Computed values

According to r²SCAN, Y5UN6 (C2/m) has a unit-cell volume of 349.0 Å³, a number of atoms in the cell of 24 and a volume per atom of 14.54 Å³.

According to DFT-LDA, hexagonal Ru3Ir (P63/mmc, No. 194) has a unit-cell volume of 105.6 Å³ and a number of formula units Z of 2.

At the r²SCAN level, hexagonal W (P6/mmm, No. 191) shows a unit-cell volume of 48.87 Å³ and a number of atoms in the cell of 3.

At the rVV10 level, monoclinic Ge2TeSe (P2/m, No. 10) shows a unit-cell volume of 222.6 Å³ and a number of formula units Z of 2.

At the PET-OMat-S (machine-learned potential) level, monoclinic Ca2Co2CSi (C2/m, No. 12) shows a unit-cell volume of 207.5 Å³ and a number of formula units Z of 2.

At the r²SCAN level, L21 ScAu2In shows a unit-cell volume (Z = 4) of 305.9 Å³.

At the r²SCAN level, orthorhombic Sc2AgAl (Cmcm, No. 63) shows a unit-cell volume (16 atoms) of 316.2 Å³.

At the r²SCAN level, orthorhombic PbCaZr2O6 (Cmmm, No. 65) shows a unit-cell volume of 274.3 Å³ and a number of atoms in the cell of 20.

At the r²SCAN level, cubic Fe3Ir4Al8 (Pm-3m, No. 221) shows a unit-cell volume of 201.2 Å³, a number of atoms in the cell of 15 and a volume per atom of 13.41 Å³.

According to r²SCAN, orthorhombic RbWSbO6 (Ima2, No. 46) has a unit-cell volume (36 atoms) of 545.8 Å³ and a volume per atom of 15.16 Å³.

According to GGA-PBEsol, monoclinic Sr2Bi2O2Se3 (C2/m, No. 12) has a unit-cell volume of 432.3 Å³, a number of formula units Z of 2 and a volume per atom of 24.02 Å³.

According to MACE-MPA-0 (machine-learned potential), Al2PN (P-4m2) has a unit-cell volume (4 atoms) of 59.06 Å³.

At the SCAN level, monoclinic Na2CdGe2Se6 (Cc, No. 9) shows a unit-cell volume of 1214 Å³, a number of atoms in the cell of 44 and a volume per atom of 27.59 Å³.

According to r²SCANh, AgBiCu23As7S32 (P-42m) has a unit-cell volume of 1184 Å³ and a number of atoms in the cell of 64.

According to r²SCAN, cubic RuPtP (F-43m, No. 216) has a unit-cell volume (12 atoms) of 172.9 Å³ and a volume per atom of 14.40 Å³.

According to GGA-PBEsol, trigonal Na2SnF6 (P-31m, No. 162) has a unit-cell volume of 124.2 Å³ and a number of formula units Z of 1.

According to N12, rock-salt PbSe (Fm-3m, No. 225) has a unit-cell volume of 231.9 Å³, a number of atoms in the cell of 8 and a volume per atom of 28.99 Å³.

At the vdW-DF-cx level, pyrite-type RuS2 (Pa-3, No. 205) shows a unit-cell volume (12 atoms) of 176.0 Å³.

According to GGA-PBE, hexagonal La2Ac (P6/mmm, No. 191) has a unit-cell volume of 118.6 Å³ and a number of atoms in the cell of 3.

According to r²SCAN, GaAs has a unit-cell volume (Z = 4) of 181.8 Å³ and a volume per atom of 22.73 Å³.

According to r²SCAN+U, orthorhombic MgMnTiO4 (Imma, No. 74) has a unit-cell volume of 311.6 Å³ and a number of atoms in the cell of 28.

At the r²SCAN+rVV10 level, trigonal MgSn2Sb2 (P-3m1, No. 164) shows a unit-cell volume of 1818 Å³ and a number of atoms in the cell of 65.

At the r²SCAN level, monoclinic SrCa2YS4 (P2/m, No. 10) shows a unit-cell volume of 187.3 Å³, a number of atoms in the cell of 8 and a volume per atom of 23.41 Å³.

According to optB88-vdW, TiSi2-type TiGe2 has a unit-cell volume (24 atoms) of 398.0 Å³.